{"compound": "Pt₆ZrSc", "space_group": "P4/mmm, No. 123", "method": "r2SCAN", "heat of formation [eV atom⁻¹]": -1.13}
{"compound": "Zr3TiSb4", "space_group": "P-3m1", "method": "r2SCAN+SOC", "electronic density of states near the Fermi level (within about 0.4 eV) [states/eV per atom]": 0.561}
{"compound": "AgPbF4", "space_group": "I4/mcm", "method": "r2SCAN", "avg. spin mag. moment per Ag (own + induced) [μ_B]": 1}
{"compound": "CuI₂O₆", "space_group": "P2₁/m, No. 11", "system": "neutral copper self-interstitial (Cuᵢ), 36-atom supercell, elemental reference states", "method": "HSE06+D3(BJ)", "remark": "doubtful: it includes the strain energy of another functional's geometry", "formation energy E_f [eV]": 1.81}
{"compound": "ordered Sr₀.₂₅Ca₀.₇₅Se", "space_group": "P4/mmm, No. 123", "method": "r2SCAN+rVV10", "isochoric specific heat capacity (298 K) [J g⁻¹ K⁻¹]": 0.365}
{"compound": "MgBiO₃", "space_group": "Pnma, No. 62", "method": "HSE06 + SOC", "intrinsic Seebeck coefficient at 300 K [μV/K]": 7, "intrinsic Seebeck coefficient at 600 K [μV/K]": 9, "intrinsic Seebeck coefficient at 900 K [μV/K]": 10}
{"compound": "Al₂ZnO₄ spinel", "space_group": "Fd-3m, No. 227", "system": "fluorine at the oxygen position (F_O)", "method": "r2SCAN with HSE06 band edges", "remark": "further charges may be stable", "unpaired electron number in the q = +1 state": 0.00, "unpaired electron number in the q = 0 state": 1}
{"compound": "Hg₂Zn₂SSeTe₂", "space_group": "Fmm2, No. 42", "method": "PBE0", "computed VBM–CBM gap [eV]": 1.25}
{"compound": "Tl₂AsCl₅", "space_group": "I4mm, No. 107", "method": "HSE06", "computed VBM–CBM gap [eV]": 3.95}
{"compound": "C₁₆H₂₆B₂N₂O₈", "space_group": "P1, No. 1", "method": "r2SCAN+rVV10", "band gap pressure coefficient [meV/GPa]": -31.7, "computed volume deformation potential of the band gap a_V [eV]": 0.45, "computed rate of change of the minimum vertical gap with the natural logarithm of volume [eV]": 0.45, "incompressibility K [GPa]": 14.1}
{"compound": "C₂₀H₂₀S₂", "space_group": "P-1, No. 2", "method": "r2SCAN+rVV10", "C24 [GPa]": -1.0, "C25 [GPa]": -3.6, "C26 [GPa]": 4.6, "C34 [GPa]": -4.3, "C35 [GPa]": -7.1, "C36 [GPa]": 5.1}
{"compound": "In5ScN6", "space_group": "P31m", "method": "PBEsol", "lowest Γ-point phonon frequency excluding acoustic modes (imaginary reported as negative) [cm-1]": 89.32}
{"compound": "Al₅Pt₆Mg", "space_group": "C2/m, No. 12", "method": "r2SCAN", "nearest-neighbour Pt–Al distance [Å]": 2.60, "nearest-neighbour Mg–Pt distance [Å]": 2.77}
{"compound": "Ta₃AgO₈", "space_group": "Ibam, No. 72", "system": "at a temperature of 600 K", "method": "r2SCAN", "phonon frequency below which 50% of the heat is carried for a grain size of 100 nm [cm-1]": 138, "phonon frequency below which 90% of the heat is carried for a grain size of 100 nm [cm-1]": 711}
{"compound": "Ag2HgSiS4", "space_group": "Pmn21", "method": "r2SCAN", "powder SHG coefficient [pm/V]": 17.3, "maximum SHG coefficient d for parallel pump and harmonic polarizations [pm/V]": 38.2, "Miller coefficient [pm/V]": 0.096}
{"compound": "NbLi₅O₅", "space_group": "C2/c, No. 15", "method": "r2SCAN", "average volume per atom [Å^3/atom]": 10.3}